Simulation summary

Crystal  Symmetry  Functional  Result
Ba2Al2O5  P4/mmm  MACE-MPA-0 (machine-learned potential)  cell volume V 123.8 Å³; number of atoms in the cell 9
Y2In4O9  Cm  PET-MAD-S 1.6 (machine-learned potential)  cell volume V 383.1 Å³; number of formula units Z 2; volume per atom 12.77 Å³
BaMoP2O8  P-3m1  DFT-PBEsol  unit cell volume 174.0 Å³; number of formula units Z 1; volume per atom 14.50 Å³
SrTmCrO4  P21/c  PBE+U  unit cell volume 367.4 Å³; number of atoms in the cell 28
RuO2 (ruthenium dioxide)  C2/m  DFT (r2SCAN)  unit cell volume 199.9 Å³; number of atoms in the cell 18
CaSnSi2O7  C2  DFT (r2SCAN)  volume of the unit cell 264.4 Å³; number of formula units Z 2; volume per atom 12.02 Å³
HfSiC2  P63mc  SevenNet-l3i5 (machine-learned potential)  unit cell volume 109.0 Å³; number of formula units Z 2
KBa2IO6  P21/c  DFT-PBE  cell volume V 341.2 Å³; number of formula units Z 2
In3CuCl4  I-42m  DFT-PBEsol  cell volume (Z = 2) 543.0 Å³; volume per atom 33.94 Å³
Na2CdThTe4  P2/m  DFT (r2SCAN)  volume of the unit cell 259.0 Å³; number of formula units Z 1
ThPtAl6  P4/mmm  DFT (r2SCAN)  unit cell volume (Z = 1) 152.2 Å³
KClF6  R-3  PET-MAD-S 1.6 (machine-learned potential)  unit cell volume (hexagonal axes) 331.7 Å³; number of atoms in the cell 24
Mg2Y3Hf  P4/mmm  rMS-RPBEl  conventional cell volume (Z = 1) 168.0 Å³
Bi4P2Se3  P-3m1  PBEsol+D3(BJ)  volume of the unit cell 225.7 Å³; number of formula units Z 1; volume per atom 25.07 Å³
Ga2TeSe  P-6m2  PET-OMat-S+D3(BJ) (machine-learned potential)  volume of the conventional unit cell 217.6 Å³; number of atoms in the cell 8
(CNCl)2(C2Cl6)  C2/m  r2SCAN+D4  unit cell volume 673.1 Å³; number of atoms in the cell 28; volume per atom 24.04 Å³
GaBAs2  R3m  PET-OMAD-S (machine-learned potential)  cell volume V (hexagonal axes) 215.5 Å³; number of atoms in the cell 12
InGaS3  P61  hybrid DFT (HSE06)  cell volume (30 atoms) 723.9 Å³; volume per atom 24.13 Å³
Ba2Sb2O5  P21/c  MACE-MPA-0+D3(BJ) (machine-learned potential)  unit-cell volume 323.0 Å³; number of atoms in the cell 18
RuIr3  Pm-3m  DFT-PBEsol  cell volume (4 atoms) 55.53 Å³
ScIn2N3  Imm2  PET-OMat-S (machine-learned potential)  cell volume V 187.5 Å³; number of atoms in the cell 12; volume per atom 15.62 Å³
GaP3O9 (gallium metaphosphate)  Cc  DFT-PBE  cell volume V (52 atoms) 653.1 Å³
Y6NiSi2  P-62m  DFT-PBEsol  unit-cell volume (9 atoms) 212.7 Å³
Li5Te2Br  P3m1  HSEsol  cell volume V 186.0 Å³; number of formula units Z 1; volume per atom 23.25 Å³